DFT results

Crystal & Space group & Theory & Result \\
\hline
Al$_4$Ge$_4$KNa$_3$O$_{16}$ & #4 & r2SCAN & Bader partial charge averaged over K sites 0.88 e; Bader partial charge averaged over Na sites 0.90 e; Bader partial charge averaged over Al sites 2.57 e; Bader partial charge averaged over Ge sites 2.51 e; Bader partial charge averaged over O sites -1.49 e \\
clinopyroxene CaZnGe2O6 & C2/c & r2SCAN & theoretical Kane energy parameter of the lowest vertical band-to-band transition 0.00 eV \\